Calculated properties

Ca2Cu3Si (Cm, #8) by r²SCAN => hyperbolic bandwidth 0.00 eV, ⟨ε2^inter⟩ (800–2500 nm) 35
Ba4Eu4Zn3PtO15 (P63mc) by r²SCAN => 300 K effective density of valence-band states NV 4.8e+20 cm^-3, energy separation to the next valence band of the same spin 0.00 eV, absolute energy difference between the majority- and minority-spin VBMs 0.20 eV